crystal & space group & theory & result \\
\hline
ScTiNbAu & P4mm & DFT-HSE06 & conventional cell volume (Z = 1) 73.41 Å³; volume per atom 18.35 Å³ \\
NiPdTe & #129 & r2SCAN+rVV10 & conventional cell volume (6 atoms) 99.96 Å³ \\
FePd3Pt4 & I4/mmm & DFT-r2SCAN & conventional cell volume 237.4 Å³; number of atoms in the cell 16 \\
Nb2CN & Imm2 & DFT-PBE & conventional cell volume (8 atoms) 89.83 Å³ \\